Computed values

H13 Li1 Mg4 Ru2 (10-10) [P63/mmc], a half layer of Mg4H6 termination above 4 H, from the bulk band edges by DFT-HSE06 → conduction band minimum below the vacuum level 1.47 eV
Ag1 As1 S1 (100) [Pnma], Ag termination above S, from the bulk band edges by DFT-r2SCAN → conduction band minimum below the vacuum level 4.56 eV
Cd1 Mg2 Te5 Zn2 (100) [I-4m2], 4.4-Å-thick slab by TM → conduction band minimum below the vacuum level 3.21 eV
Ga1 Mo4 Se4 Te4 (100) [F-43m], Te2Se2 termination above 2 Mo, from the bulk band edges by DFT-r2SCAN → conduction band minimum below the vacuum level 4.85 eV
C1 Ca1 O3 (-111) [P-1], 2 O termination above O, from the bulk band edges by DFT-r2SCAN → conduction band minimum below the vacuum level 0.71 eV
La2O2(CN2) [P-3m1], (10-10) surface, ending in half a plane of CN2 over LaO, from the bulk band edges by DFT-HSE06 → conduction band minimum below the vacuum level 1.21 eV
EuCl2 [Pnma], (001) surface, ending in Cl over Eu, Cl and Cl, from the bulk band edges by DFT-HSE06 → conduction band minimum below the vacuum level 1.30 eV
delta-SrSiO3 (100), O termination above O and Sr, from the bulk band edges by DFT-r2SCAN → conduction band minimum below the vacuum level 1.97 eV